- AgPt2Mg3 (space group P4/mmm): r²SCAN formation energy from the elements -0.68 eV per atom
- AlB2-type chromium diboride: OFR2 (remark: doubtful) formation energy from the elements -0.31 eV per atom; vs experiment: formation enthalpy -31 kcal/mol (C32, hexagonal)
- ordered Ta0.5Nb0.5V5 (space group C2/m): HSE06 formation energy from the elements 0.04 eV per atom
- Pt9CoSc2 (space group P4/mmm): r²SCAN formation energy from the elements -0.78 eV per atom
- Sn3PtS4Se2Te2 (space group P1): HSE06+D3(BJ) formation energy from the elements -0.45 eV per atom
- Ga2SrN2 (space group R-3m): r²SCAN formation energy from the elements -0.58 eV per atom
- Pu3YK4O12 (space group P-1): r2SCAN+U formation energy from the elements -2.75 eV per atom
- RuCeBa2O6 (space group Fm-3m): GGA-PBEsol formation energy from the elements -2.57 eV per atom
- Ga3CuEu (space group I4mm): r²SCAN formation energy from the elements -0.49 eV per atom
- Sc6CuSe3S2 (space group C2/m): r²SCAN formation energy from the elements -1.66 eV per atom
- Ge2S3 (space group P2_1/c): r²SCAN formation energy from the elements -0.33 eV per atom
- C6H5Cl3Se (space group P-1): r2SCAN+rVV10 formation energy from the elements -0.12 eV per atom
- Au2Ba (space group I4_1/amd): vdW-DF (remark: doubtful: it includes the strain energy of another functional's geometry) formation energy from the elements -0.82 eV per atom
- AuScSb2 (space group P4/nmm): r²SCAN formation energy from the elements -0.50 eV per atom
- 1T-Sc2CCl2: rVV10 formation energy from the elements -1.73 eV per atom
- AlCuCsF6 (space group C2): PBEsol+D3 (remark: doubtful: it includes the strain energy of another functional's geometry) formation energy from the elements -2.71 eV per atom
- CsAg2I2Cl (space group Cmcm): r2SCAN+rVV10 formation energy from the elements -0.91 eV per atom
- InAg4Ba2Si3 (space group P-4m2): PET-OMAD-S (machine-learned potential) formation energy from the elements -0.23 eV per atom
- Al3CuRh2 (space group P4/mmm): optB88-vdW formation energy from the elements -0.78 eV per atom
- RhCa3As2 (space group Pnma): r²SCAN formation energy from the elements -1.12 eV per atom
- Bi2CuAgO2S2 (space group P-4m2): rev-vdW-DF2 formation energy from the elements -0.77 eV per atom
- WTi2B2C2 (space group P-6m2): r²SCAN formation energy from the elements -0.71 eV per atom
- AuMg2Ba (space group Cmcm): r²SCAN formation energy from the elements -0.48 eV per atom
- V2TiScO6 (space group R3): r2SCAN+U formation energy from the elements -3.04 eV per atom
- zirconium(IV) fluoride (ZrF4) (space group I4_1/amd): r²SCAN formation energy from the elements -4.00 eV per atom; vs experiment: ZrF4 (β, monoclinic, C2/c): formation enthalpy -456.8 kcal/mol (single crystal, 298.15 K)
- Al7NSb6 (space group I-4m2): r²SCAN formation energy from the elements -0.18 eV per atom
- Al2CaSi2As2 (space group R-3m): HSE06+D3 formation energy from the elements -0.57 eV per atom
- ordered Ge0.1Si0.9 (space group I-4): LDA formation energy from the elements 0.00 eV per atom
- Hf2Zr2TiCrN6 (space group C2): GGA-PBEsol (remark: not the ground state) formation energy from the elements -1.62 eV per atom
- Ga3KRb (space group I4/mmm): r²SCAN formation energy from the elements -0.21 eV per atom
- Ca3SbAs (space group Pmmn): r2SCAN+rVV10 formation energy from the elements -1.30 eV per atom
- ULi4Na2O6 (space group P-3m1): GGA-PBEsol formation energy from the elements -2.15 eV per atom